[PBEsol] monoclinic MnAu3Al (P21/m): cell volume V = 158.5 Å³, number of formula units Z = 2
[PBEsol] rhombohedral CuIn4MnSe8 (R3m): conventional cell volume (hexagonal axes) = 1009 Å³, number of formula units Z = 3
[TM] trigonal BeCd5Se2Te4 (P3m1): volume of the unit cell (Z = 1) = 362.9 Å³, volume per atom = 30.24 Å³
[PBEsol] orthorhombic AgCNTe (Pnnm): conventional cell volume (Z = 4) = 401.6 Å³
[r2SCAN] Li3Ti4O8 (R-3m): volume of the conventional unit cell (hexagonal axes) = 436.5 Å³, number of formula units Z = 3
[PBEsol] NaPbI3 (Pm-3m): cell volume (Z = 1) = 238.3 Å³
[MACE-MPA-0 (machine-learned potential)] rhombohedral Na2TaNbO6 (R3): cell volume (hexagonal axes) = 372.2 Å³, number of formula units Z = 3, volume per atom = 12.41 Å³
[MACE-MPA-0 (machine-learned potential)] orthorhombic Mn3Co3Ga2N2 (Pmmm): volume of the conventional unit cell = 108.9 Å³, number of atoms in the cell = 10
[r2SCAN+rVV10] rhombohedral Na3CeSc3Se8 (R-3m): unit-cell volume (hexagonal axes) = 1108 Å³, number of atoms in the cell = 45, volume per atom = 24.63 Å³
[SevenNet-l3i5 (machine-learned potential)] C15 LaFe2: cell volume (24 atoms) = 415.5 Å³, volume per atom = 17.31 Å³
[r2SCAN] hexagonal NiSn (P6/mmm): cell volume V = 102.3 Å³, number of formula units Z = 3
[r2SCAN+rVV10] Ba2TiS4 (Pnma): cell volume (Z = 4) = 763.0 Å³